Experimentally, CoAl2O4 (Fd-3m) has a standard entropy of 101.7 J/(mol K) (298 K).
Q: What does r2SCAN+U give for cobalt aluminate (CoAl2O4) [Fd-3m, #227]?
A: The vibrational entropy at 50 K is 2.1 J/(mol K), the vibrational entropy at 100 K is 12.6 J/(mol K), the vibrational entropy at 200 K is 49.7 J/(mol K), the vibrational entropy at 298 K is 89.6 J/(mol K), the vibrational entropy at 600 K is 187.6 J/(mol K) and the vibrational entropy at 1000 K is 270.9 J/(mol K).

Q: What does r²SCAN give for Rb2Co3S4 [Ibam]?
A: The vibrational entropy at 50 K is 43.2 J/(mol K), the vibrational entropy at 100 K is 116.1 J/(mol K), the vibrational entropy at 200 K is 231.3 J/(mol K), the vibrational entropy at 298 K is 311.4 J/(mol K), the vibrational entropy at 600 K is 462.6 J/(mol K) and the vibrational entropy at 1000 K is 575.1 J/(mol K).

Task: estimate the r²SCAN result for BaYCuS3 [Cmcm, #63].
Answer: vibrational entropy at 50 K 23.4 J/(mol K), vibrational entropy at 100 K 70.2 J/(mol K), vibrational entropy at 200 K 148.2 J/(mol K), vibrational entropy at 298 K 201.6 J/(mol K), vibrational entropy at 600 K 302.4 J/(mol K) and vibrational entropy at 1000 K 378.0 J/(mol K)

Q: What does r²SCAN give for Mg2ZnSe2S [Cmc2_1, #36]?
A: The vibrational entropy at 50 K is 21.6 J/(mol K), the vibrational entropy at 100 K is 63.0 J/(mol K), the vibrational entropy at 200 K is 136.2 J/(mol K), the vibrational entropy at 298 K is 188.4 J/(mol K), the vibrational entropy at 600 K is 288.0 J/(mol K) and the vibrational entropy at 1000 K is 363.6 J/(mol K).

Task: estimate the r²SCAN result for kuksite (Pb3Zn3(TeO6)(PO4)2).
Answer: vibrational entropy at 50 K 74 J/(mol K), vibrational entropy at 100 K 193 J/(mol K), vibrational entropy at 200 K 389 J/(mol K), vibrational entropy at 298 K 543 J/(mol K), vibrational entropy at 600 K 874 J/(mol K) and vibrational entropy at 1000 K 1150 J/(mol K)

Task: estimate the r²SCAN result for CaAlGeF [P4/nmm, #129].
Answer: vibrational entropy at 50 K 8.0 J/(mol K), vibrational entropy at 100 K 31.2 J/(mol K), vibrational entropy at 200 K 77.6 J/(mol K), vibrational entropy at 298 K 112.0 J/(mol K), vibrational entropy at 600 K 178.0 J/(mol K) and vibrational entropy at 1000 K 228.4 J/(mol K)

Experiment gives Y2WO6 (P2/c) a standard entropy of 155 J/(mol K).
Task: estimate the r²SCAN result for yttrium oxytungstate (Y2WO6) [P2/c, #13].
Answer: vibrational entropy at 50 K 9.0 J/(mol K), vibrational entropy at 100 K 38.7 J/(mol K), vibrational entropy at 200 K 108.0 J/(mol K), vibrational entropy at 298 K 169.2 J/(mol K), vibrational entropy at 600 K 303.3 J/(mol K) and vibrational entropy at 1000 K 412.2 J/(mol K)

Task: estimate the r²SCAN result for CaCd2 [Imma, #74].
Answer: vibrational entropy at 50 K 24.3 J/(mol K), vibrational entropy at 100 K 60.0 J/(mol K), vibrational entropy at 200 K 106.8 J/(mol K), vibrational entropy at 298 K 135.6 J/(mol K), vibrational entropy at 600 K 187.2 J/(mol K) and vibrational entropy at 1000 K 225.3 J/(mol K)

Q: What does r²SCAN give for Bi3Al5O12 [Ia-3d, #230]?
A: The vibrational entropy at 50 K is 32 J/(mol K), the vibrational entropy at 100 K is 94 J/(mol K), the vibrational entropy at 200 K is 236 J/(mol K), the vibrational entropy at 298 K is 364 J/(mol K), the vibrational entropy at 600 K is 656 J/(mol K) and the vibrational entropy at 1000 K is 898 J/(mol K).

Task: estimate the r²SCAN result for CsGa3 [I-4m2, #119].
Answer: vibrational entropy at 50 K 27.6 J/(mol K), vibrational entropy at 100 K 71.2 J/(mol K), vibrational entropy at 200 K 131.2 J/(mol K), vibrational entropy at 298 K 169.2 J/(mol K), vibrational entropy at 600 K 237.6 J/(mol K) and vibrational entropy at 1000 K 288.4 J/(mol K)

Task: estimate the r2SCAN+rVV10 result for Cs2NaYCl6 [Fm-3m].
Answer: vibrational entropy at 50 K 90 J/(mol K), vibrational entropy at 100 K 198 J/(mol K), vibrational entropy at 200 K 343 J/(mol K), vibrational entropy at 298 K 437 J/(mol K), vibrational entropy at 600 K 607 J/(mol K) and vibrational entropy at 1000 K 734 J/(mol K)

Task: estimate the r2SCAN+U result for 3R-silver chromite (AgCrO2).
Answer: vibrational entropy at 50 K 6.8 J/(mol K), vibrational entropy at 100 K 21.6 J/(mol K), vibrational entropy at 200 K 52.4 J/(mol K), vibrational entropy at 298 K 79.6 J/(mol K), vibrational entropy at 600 K 139.6 J/(mol K) and vibrational entropy at 1000 K 188.0 J/(mol K)